Ba₂TeSe₃ [Immm] was studied in r2SCAN with spin–orbit coupling (remark: The undoped crystal's own electrons and holes change the coefficient by 10 μV/K or more up to 10²¹ per cm³ at 300 K, up to 10²¹ at 600 K and up to 10²¹ at 900 K, and the second set's often at heavier doping and lower temperature too. Those values, of which some even have their sign reversed, hang on the overlap, and on giving electrons and holes the same relaxation time. r2SCAN can close a real gap. HSE06 gives these bands no gap), where its intrinsic Scc(600 K) equals 30 μV K⁻¹ and its intrinsic Scc(900 K) equals 47 μV K⁻¹. Within r2SCAN with spin–orbit coupling, SnCu₂Se₂S [Cmc2₁] (remark: The undoped crystal's own electrons and holes change the coefficient by 10 μV/K or more up to 10¹⁹ per cm³ at 300 K, up to 10²⁰ at 600 K and up to 10²⁰ at 900 K, and the second set's often at heavier doping and lower temperature too. Those values, of which some even have their sign reversed, hang on the gap, and on giving electrons and holes the same relaxation time. r2SCAN usually makes a gap too narrow. HSE06 gives these bands a gap of 0.43 eV) is found to have a Seebeck coefficient Sa of the undoped material at room temperature of -108 μV K⁻¹, a Seebeck coefficient Sa of the undoped material at 600 K of -114 μV K⁻¹, a Seebeck coefficient Sa of the undoped material at 900 K of -124 μV K⁻¹, an undoped b-axis Seebeck coefficient at room temperature of -52 μV K⁻¹, an undoped b-axis Seebeck coefficient at 600 K of -53 μV K⁻¹ and an undoped b-axis Seebeck coefficient at 900 K of -57 μV K⁻¹. Within r2SCAN with spin–orbit coupling, CuSbAs₂ [I-42d] (remark: The undoped crystal's own electrons and holes change the coefficient by 10 μV/K or more up to 10²⁰ per cm³ at 300 K, up to 10²⁰ at 600 K and up to 10²¹ at 900 K, and the second set's often at heavier doping and lower temperature too. Those values hang on the overlap, and on giving electrons and holes the same relaxation time. r2SCAN can close a real gap. HSE06 gives these bands no gap) is found to have a thermopower S (undoped, T = 300 K) of 2 μV K⁻¹, a thermopower S (undoped, T = 600 K) of 0 μV K⁻¹ and a thermopower S (undoped, T = 900 K) of 0 μV K⁻¹. FePSe [P21/c] was studied in r2SCAN with spin–orbit coupling (remark: The undoped crystal's own electrons and holes change the coefficient by 10 μV/K or more up to 10¹⁸ per cm³ at 300 K, up to 10²⁰ at 600 K and up to 10²⁰ at 900 K, and the second set's often at heavier doping and lower temperature too. Those values, of which some even have their sign reversed, hang on the gap, and on giving electrons and holes the same relaxation time. r2SCAN usually makes a gap too narrow. HSE06 gives these bands a gap of 0.94 eV), where its thermopower S (undoped, best-conducting direction, 300 K) equals 158 μV K⁻¹, its thermopower S (undoped, best-conducting direction, 600 K) equals 44 μV K⁻¹, its thermopower S (undoped, best-conducting direction, 900 K) equals -39 μV K⁻¹, its intrinsic S at room temperature along the principal axis with the second-largest σ equals -95 μV K⁻¹, its intrinsic S at T = 600 K along the principal axis with the second-largest σ equals -50 μV K⁻¹ and its intrinsic S at T = 900 K along the principal axis with the second-largest σ equals 60 μV K⁻¹.